CoNi6Sn (space group P-6m2) | r2SCAN meta-GGA | energy above the ground-state hull 85 meV/atom | crystal binding energy relative to isolated atoms 4.48 eV atom⁻¹ | total DOS at the Fermi energy 1.08 per eV per atom | band-structure Sommerfeld coefficient γ_band 20.32 mJ/(mol K²) | density 9.45 g/cm^3 | energy of formation including the spin-orbit interaction 0.011 eV atom⁻¹
antiperovskite Sc3InN (space group Pm-3m) | r2SCAN meta-GGA | energy above the ground-state hull 0.0 meV/atom | crystal binding energy relative to isolated atoms 5.13 eV atom⁻¹ | total DOS at the Fermi energy 0.47 per eV per atom | band-structure Sommerfeld coefficient γ_band 5.60 mJ/(mol K²) | density 4.95 g/cm^3
tetragonal InIrO4 (space group I41md) | r2SCAN meta-GGA | energy above the ground-state hull 65 meV/atom | crystal binding energy relative to isolated atoms 4.66 eV atom⁻¹ | total DOS at the Fermi energy 0.06 per eV per atom | band-structure Sommerfeld coefficient γ_band 0.78 mJ/(mol K²) | density 8.72 g/cm^3 | energy of formation including the spin-orbit interaction -1.204 eV atom⁻¹
Cu6Zn8Ga (space group R-3) | r2SCAN meta-GGA | energy above the ground-state hull 70 meV/atom | crystal binding energy relative to isolated atoms 2.59 eV atom⁻¹ | total DOS at the Fermi energy 0.32 per eV per atom | band-structure Sommerfeld coefficient γ_band 11.2 mJ/(mol K²) | density 7.60 g/cm^3
tetragonal SrMgAgGe2 (space group I-4m2) | r2SCAN meta-GGA | energy above the ground-state hull 0.0 meV/atom | crystal binding energy relative to isolated atoms 3.31 eV atom⁻¹ | total DOS at the Fermi energy 0.22 per eV per atom | band-structure Sommerfeld coefficient γ_band 2.55 mJ/(mol K²) | density 5.48 g/cm^3
HfPd2Au4 (space group C2/m) | r2SCAN meta-GGA | energy above the ground-state hull 7 meV/atom | crystal binding energy relative to isolated atoms 4.48 eV atom⁻¹ | total DOS at the Fermi energy 0.38 per eV per atom | band-structure Sommerfeld coefficient γ_band 6.30 mJ/(mol K²) | density 16.47 g/cm^3 | energy of formation including the spin-orbit interaction -0.458 eV atom⁻¹
orthorhombic La2PdAu3 (space group Pmm2) | r2SCAN meta-GGA | energy above the ground-state hull 22 meV/atom | crystal binding energy relative to isolated atoms 4.57 eV atom⁻¹ | total DOS at the Fermi energy 0.63 per eV per atom | band-structure Sommerfeld coefficient γ_band 8.88 mJ/(mol K²) | density 11.23 g/cm^3 | energy of formation including the spin-orbit interaction -0.879 eV atom⁻¹
orthorhombic VMnRuPt (space group Pmmm) | r2SCAN meta-GGA | energy above the ground-state hull 137 meV/atom | crystal binding energy relative to isolated atoms 5.38 eV atom⁻¹ | total DOS at the Fermi energy 1.04 per eV per atom | band-structure Sommerfeld coefficient γ_band 9.76 mJ/(mol K²) | density 11.91 g/cm^3 | energy of formation including the spin-orbit interaction -0.405 eV atom⁻¹